Computed values

Within HSE, In₂AlVO₆ [R3] is found to have a calculated band gap of 2.50 eV.

Within r2SCAN+rVV10 shifted to the HSE06 gap, AlCl4 [P-1] is found to have a refractive index at long wavelengths of 1.69, an electronic permittivity of 2.85, a refractive index at 589 nm of 1.71, a birefringence at long wavelengths of 0.189, a birefringence at 589 nm of 0.211 and a Abbe number of 41.

UPt2 [Cmcm] was studied in r²SCAN, where its largest spin moment within a sphere equals 1.90 μB.

TlCuPuSe3 [Cmcm] was studied in r2SCAN+rVV10, where its nearest neighbours (Cu–Se) equals 2.41 Å, its nearest neighbours (Pu–Se) equals 2.81 Å and its nearest neighbours (Tl–Se) equals 3.31 Å.

The complex formed by a substitutional B impurity at the Si site and a substitutional Sn impurity at the Ge site in zinc-blende SiGe (alloy with ordered site occupancy) was studied in HSE (remark: B_Si–Sn_Ge(-1) can rearrange into a lower defect; B_Si(-1) can rearrange into a lower defect; Sn_Ge(0) can rearrange into a lower defect), where its binding energy (positive if they attract) (Fermi level at the valence band's top) equals 0.16 eV, its binding energy (positive if they attract) (Fermi level at mid-gap) equals 0.16 eV, its binding energy (positive if they attract) (Fermi level at the conduction band's bottom) equals 0.16 eV and its binding energy (positive if they attract) (between neutral defects) equals 0.16 eV.

Holes in hexagonal diamond Si [P63/mmc] was studied in PBEsol on HSE06 bands + spin-orbit coupling, where its drift mobility at 300 K (a) equals 1500 cm²/(V s) and its drift mobility at 300 K (c) equals 990 cm²/(V s).

Within r2SCAN with HSE06 band edges, a Ru-on-Mg antisite defect in LiMg₂RuH₇ [P6₃/mmc] (remark: further charges may be stable) is found to have an emission width at 300 K (electron capture at charge +1) of 0.62 eV.

Zn2MnS3 [Cc] was studied in r²SCAN, where its energy above hull equals 13 meV/atom, its cohesive energy equals 3.52 eV/atom and its density equals 3.86 g/cm³.

Within r2SCAN with HSE06 band edges, a substitutional N impurity at the O site in KTaP₂O₆(P₂O₇) [P2₁2₁2₁] (on the 4a site, fractional coordinates 0.01, 0.27, 0.51) is found to have a transition level above valence band (0/-1) of 2.17 eV and a transition level below conduction band (0/-1) of 3.26 eV.

inverse spinel nickel ferrite [Imma] was studied in the RPA on the spins' coupling (on r2SCAN+U's orbitals), where its lead of parallel spins by the RPA equals -204 meV per magnetic atom.

Within r2SCAN+U, TiV₃Sb₂(PO₄)₆ [P1] is found to have a shear modulus of 45.0 GPa, a Young's modulus of 114 GPa, a Poisson ratio of 0.27, a density of 3.54 g/cm³, a hydrostatic bulk modulus of 75.1 GPa and a universal anisotropy index of 0.67.

Within r2SCAN+rVV10, SrBi2Ta2O9 [Cmc21] is found to have a highest phonon frequency of 952 cm-1.